W-Ru-Al compound WRu3Al2 (P4/mmm) by PET-OMat-S (machine-learned potential) => conventional cell volume 84.45 Å³, number of formula units Z 1
yttrium silver uranium selenide (Y2Ag2USe6) (P-1) by r2SCAN+rVV10 => unit cell volume (Z = 1) 293.4 Å³
Ti-Al compound Ti2Al (Immm) by r2SCAN => unit cell volume (6 atoms) 98.81 Å³, volume per atom 16.47 Å³
zinc palladium arsenide (ZnPd5As) (P4/mmm) by MACE-MPA-0 (machine-learned potential) => cell volume V (7 atoms) 110.5 Å³
zinc-blende SiGe by GFN1-xTB (tight binding) => unit cell volume 185.2 Å³, number of formula units Z 4
CuScS2 (P-4m2) by vdW-DF2 => volume of the conventional unit cell (4 atoms) 92.44 Å³
HfZrMoN2 (R3m) by MS0 => volume of the conventional unit cell (hexagonal axes) 194.1 Å³, number of formula units Z 3
Li2PdI6 (P-31m) by r2SCAN+rVV10 => unit cell volume 274.5 Å³, number of formula units Z 1
titanium zirconium niobium silicide (Ti2ZrNbSi8) (Cm) by r2SCAN => unit cell volume (Z = 2) 359.1 Å³
K2CsNbO4 (I-4) by MACE-MPA-0 (machine-learned potential) => unit cell volume (16 atoms) 388.4 Å³
B2 NiAl (Pm-3m) by BLYP => conventional cell volume (Z = 1) 25.23 Å³
Mg-Y-Co compound Mg3Y2Co2 (C2/m) by PBEsol => cell volume V 280.5 Å³, number of formula units Z 2, volume per atom 20.03 Å³
SrGa3Al (I4mm) by r2SCAN+rVV10+SOC => cell volume V 210.0 Å³, number of formula units Z 2
KLaTi2O6 (Amm2) by PBE => unit-cell volume (Z = 2) 246.1 Å³
Ag6InSi (P4/mmm) by PBEsol => cell volume 135.2 Å³, number of formula units Z 1, volume per atom 16.90 Å³
tin zinc selenide (SnZnSe2) (P4mm) by vdW-DF-cx => unit cell volume 100.1 Å³, number of formula units Z 1
LiMnF3 (R3c) by r2SCAN+U => cell volume (hexagonal axes, 30 atoms) 329.1 Å³
monteponite (CdO) by PBEsol => unit cell volume 104.3 Å³, number of atoms in the cell 8
Zn5Se2Te3 (I-4m2) by RPBE => conventional cell volume 581.7 Å³, number of atoms in the cell 20
Na8Se3O (Pm-3m) by PET-OMAD-S (machine-learned potential) => cell volume (12 atoms) 273.4 Å³, volume per atom 22.79 Å³
Cs2PdCl2F4 (I4/mmm) by r2SCAN => unit-cell volume (18 atoms) 408.6 Å³, volume per atom 22.70 Å³
Ag2Zn2O5 (C2) by r2SCAN => cell volume (Z = 14) 1720 Å³
cesium calcium cobalt fluoride (Cs4CaCo3F12) (P1) by PBE+U => unit cell volume 358.6 Å³, number of atoms in the cell 20
TiMoS3Se (P3m1) by GFN1-xTB (tight binding) (remark: doubtful: it relaxed to a cell whose proportions differ from the given one's by over 8%) => cell volume (6 atoms) 108.6 Å³